Calculated properties

Ni7Co2Fe2Ti (P-4m2) was studied in MACE-MPA-0 (machine-learned potential), where its unit cell volume (12 atoms) equals 137.0 Å³.

BiAlO3 (R3m) was studied in DFT (r2SCAN), where its unit cell volume (hexagonal axes) equals 168.3 Å³, its number of formula units Z equals 3 and its volume per atom equals 11.22 Å³.

Au4Pd2Cu3Te12 (P-31m) was studied in vdW-DF-cx, where its unit cell volume (21 atoms) equals 488.9 Å³.

Within DFT (PBEsol), PdNb2Zr2 (I4/mmm) is found to have a unit cell volume of 184.9 Å³ and a number of formula units Z of 2.

Within DFT (r2SCAN), InGaAs2 (P3m1) is found to have a unit cell volume of 102.5 Å³ and a number of atoms in the cell of 4.

Within r²SCAN+rVV10, Tl2GeS4 (P21/c) is found to have a unit cell volume of 724.6 Å³ and a number of atoms in the cell of 28.

V3NbO10 (Pm) was studied in r²SCAN+D3(BJ)-ATM, where its unit cell volume equals 163.4 Å³, its number of formula units Z equals 1 and its volume per atom equals 11.67 Å³.

MgHf4N5 (I4/m) was studied in DFT (PBEsol), where its unit cell volume (20 atoms) equals 223.6 Å³ and its volume per atom equals 11.18 Å³.

Within DFT (r2SCAN), Cr2Fe3Co2 (Cm) (remark: doubtful: it relaxed to a cell whose proportions differ from the given one's by over 8%) is found to have a unit cell volume of 158.7 Å³ and a number of atoms in the cell of 14.

Within MACE-MPA-0 (machine-learned potential), Cu2Ir2WMo3 (C222) is found to have a unit cell volume of 231.0 Å³ and a number of atoms in the cell of 16.

Within DFT (r2SCAN), Zn5MgBe2S8 (Amm2) is found to have a unit cell volume of 591.4 Å³, a number of formula units Z of 2 and a volume per atom of 18.48 Å³.

Within DFT (PBEsol), TiSiC2 (P3m1) is found to have a unit cell volume of 185.3 Å³ and a number of formula units Z of 4.

SnMoHf (I4/mmm) was studied in r²SCAN+SOC, where its unit cell volume (Z = 4) equals 242.5 Å³ and its volume per atom equals 20.21 Å³.

Li2Ca2Br3Cl3 (P1) was studied in optB88-vdW, where its unit cell volume (10 atoms) equals 256.6 Å³.

SnPb3C4 (P3m1) was studied in MACE-MPA-0 (machine-learned potential), where its unit cell volume (8 atoms) equals 146.2 Å³ and its volume per atom equals 18.27 Å³.

AlLu2Si2 (Immm) was studied in DFT (PBEsol), where its unit cell volume equals 185.1 Å³ and its number of formula units Z equals 2.

indium monophosphide (P42/mnm) was studied in DFT (PBEsol), where its unit cell volume (8 atoms) equals 214.3 Å³.

Within DFT (r2SCAN), tin monoarsenide (Pm-3m) is found to have a unit cell volume (2 atoms) of 45.22 Å³.

Within r²SCAN+rVV10, rhenium(IV) chloride (P2/c) is found to have a unit cell volume of 244.7 Å³ and a number of formula units Z of 2.

trirutile-type Al2TeO6 was studied in DFT (r2SCAN), where its unit cell volume (18 atoms) equals 173.2 Å³.

Within DFT (r2SCAN), AlLaSi (I41md) is found to have a unit cell volume of 275.4 Å³ and a number of atoms in the cell of 12.

Within hybrid DFT (HSE06), ordered Cd0.8Zn0.2Te (I-4) is found to have a unit cell volume of 679.2 Å³, a number of atoms in the cell of 20 and a volume per atom of 33.96 Å³.

WAl2O6 (P-31m) was studied in hybrid DFT (HSE06), where its unit cell volume equals 83.16 Å³, its number of formula units Z equals 1 and its volume per atom equals 9.240 Å³.

PuThTe6 (Amm2) was studied in r²SCAN+rVV10, where its unit cell volume equals 499.4 Å³ and its number of formula units Z equals 2.

PdBa2As (P21/m) was studied in DFT (r2SCAN), where its unit cell volume (Z = 2) equals 258.7 Å³.

Within hybrid DFT (HSE06), AlSi3C3N (P3m1) is found to have a unit cell volume (8 atoms) of 82.56 Å³.

AlPdGd (Pnma) was studied in hybrid DFT (HSE06), where its unit cell volume (Z = 4) equals 243.1 Å³.

CsKSrSi4 (P213) was studied in DFT (r2SCAN), where its unit cell volume (Z = 4) equals 878.1 Å³ and its volume per atom equals 31.36 Å³.

CdHgSiTe4 (Pc) was studied in r²SCAN+rVV10, where its unit cell volume (Z = 2) equals 451.5 Å³.

GaHg2AgS4 (I-42m) was studied in r²SCAN0+SOC, where its unit cell volume (16 atoms) equals 373.1 Å³.

Within PET-OMat-S (machine-learned potential), PrRh3C2 (P6/mmm) is found to have a unit cell volume of 79.22 Å³ and a number of formula units Z of 1.

Cu (R-3m) was studied in DFT (r2SCAN), where its unit cell volume (hexagonal axes) equals 103.0 Å³ and its number of atoms in the cell equals 9.